With r²SCAN, we obtain for K3MnO3Se (space group R3c) an E_above_hull of 23 meV/atom, a cohesive energy (E_coh) of 3.82 eV per atom and a ρ of 2.83 g/cc.
With r2SCAN+U+rVV10, we obtain for ScVO2Br2 (space group Pmm2) an E_above_hull of 16 meV/atom and a ρ of 4.17 g/cc.
With r2SCAN+U, we obtain for Cu2Fe2Ge4O13 (space group P21/m) an E_above_hull of 27 meV/atom and a ρ of 4.88 g/cc.
With r2SCAN+U, we obtain for Co3O2F4 (space group P21) an E_above_hull of 93 meV/atom and a ρ of 4.82 g/cc.
With r²SCAN, we obtain for La2Ti4O11 (space group C2/c, No. 15) an E_above_hull of 0.0 meV/atom, a cohesive energy (E_coh) of 6.94 eV per atom and a ρ of 4.98 g/cc.
With r2SCAN+rVV10, we obtain for SmInSnBr6 (space group P312, No. 149) (remark: 4f levels left out) an E_above_hull of 56 meV/atom, a ρ of 4.34 g/cc and a spin-orbit-corrected formation energy per atom of -1.345 eV per atom.
With r2SCAN+rVV10, we obtain for KLiTlI3 (space group P2_1/m, No. 11) an E_above_hull of 40 meV/atom, a cohesive energy (E_coh) of 2.76 eV per atom, a ρ of 4.26 g/cc and a spin-orbit-corrected formation energy per atom of -1.184 eV per atom.
With r²SCAN, we obtain for YSc3S6 (space group P2_1/m, No. 11) an E_above_hull of 30 meV/atom, a cohesive energy (E_coh) of 5.62 eV per atom and a ρ of 3.39 g/cc.
With r²SCAN, we obtain for CsLiCeO3 (space group Cmcm, No. 63) an E_above_hull of 0.0 meV/atom, a cohesive energy (E_coh) of 5.18 eV per atom and a ρ of 5.17 g/cc.
With r2SCAN+rVV10, we obtain for RbTl2GeS3 (space group C2/m, No. 12) an E_above_hull of 16 meV/atom, a cohesive energy (E_coh) of 3.40 eV per atom, a ρ of 5.48 g/cc and a spin-orbit-corrected formation energy per atom of -0.673 eV per atom.
Calculations on Ba4GaNbO8 (space group P21/c) with r²SCAN yield an E_above_hull of 0.0 meV/atom, a cohesive energy (E_coh) of 5.81 eV per atom and a ρ of 5.94 g/cc.
With r2SCAN+U, we obtain for BaTm2CoO5 (space group Pnma, No. 62) (remark: 4f levels left out) an E_above_hull of 0.0 meV/atom, a ρ of 8.54 g/cc and a total magnetization excluding 4f moments of 0.00 μB per formula unit.
In the lab, AgNbO3 (perovskite type) shows a density of 6.782 g/cm³ (X-ray cell volume). Calculations on orthorhombic AgNbO3 (space group Pbcm, No. 57) with r²SCAN yield an E_above_hull of 15 meV/atom, a cohesive energy (E_coh) of 5.64 eV per atom and a ρ of 6.75 g/cc.
Experimentally, CuSiF6·4H2O (P21/c) has a density of 2.56 g/cm³ (monoclinic, 298 K). Calculations on CuSiF6·4H2O (space group P2_1/c, No. 14) with r2SCAN+rVV10 yield an E_above_hull of 0.0 meV/atom, a cohesive energy (E_coh) of 4.06 eV per atom and a ρ of 2.75 g/cc.
Calculations on Li3CuFe2O6 (space group C2/m, No. 12) with r2SCAN+U yield an E_above_hull of 24 meV/atom and a ρ of 4.51 g/cc.
Experimentally, TeI (C2/m) has a density of 5.56 g/cm³ (β, single crystal, X-ray density, X-ray diffraction). Experimentally, TeI (α, P-1) has a formation enthalpy of -7.91 kJ/mol (298.15 K, e.m.f.). Calculations on β-TeI (space group C2/m) with r2SCAN+rVV10 yield an E_above_hull of 0.0 meV/atom, a cohesive energy (E_coh) of 2.07 eV per atom, a ρ of 5.46 g/cc and a spin-orbit-corrected formation energy per atom of -0.085 eV per atom.
Calculations on Tl3Pr2TbS6 (space group C2/m, No. 12) with r2SCAN+rVV10 (remark: 4f levels left out) yield an E_above_hull of 4 meV/atom, a ρ of 6.30 g/cc and a spin-orbit-corrected formation energy per atom of -1.650 eV per atom.
Calculations on NaAg2BiI6 (space group R3, No. 146) with r2SCAN+rVV10 yield an E_above_hull of 34 meV/atom, a cohesive energy (E_coh) of 2.45 eV per atom, a ρ of 5.64 g/cc and a spin-orbit-corrected formation energy per atom of -0.532 eV per atom.
With r²SCAN, we obtain for CsLiSeO3·2H2O (space group Cm, No. 8) an E_above_hull of 0.0 meV/atom, a cohesive energy (E_coh) of 3.72 eV per atom and a ρ of 3.15 g/cc.
Calculations on Hg3VO2F6 (space group C2/m, No. 12) with r2SCAN+U+rVV10 yield an E_above_hull of 25 meV/atom, a ρ of 7.30 g/cc and a spin-orbit-corrected formation energy per atom of -1.863 eV per atom.
With r²SCAN, we obtain for LiMnAlH6 (space group P2_1/c, No. 14) an E_above_hull of 31 meV/atom, a cohesive energy (E_coh) of 2.64 eV per atom and a ρ of 2.20 g/cc.
Calculations on Cs3Pb2CuCl9 (space group C2/m, No. 12) with r2SCAN+U+rVV10 yield an E_above_hull of 20 meV/atom, a ρ of 4.26 g/cc and a spin-orbit-corrected formation energy per atom of -1.597 eV per atom.
Experiment gives BaSiF6 (R-3m) a density of 4.29 g/cm³ (294 K). Calculations on BaSiF6 (space group Fm-3m, No. 225) with r²SCAN yield an E_above_hull of 85 meV/atom, a cohesive energy (E_coh) of 5.25 eV per atom and a ρ of 2.95 g/cc.
With r2SCAN+rVV10, we obtain for C11H16Ag4I4N4 (space group P2/c, No. 13) an E_above_hull of 174 meV/atom, a cohesive energy (E_coh) of 4.23 eV per atom, a ρ of 3.61 g/cc and a spin-orbit-corrected formation energy per atom of -0.131 eV per atom.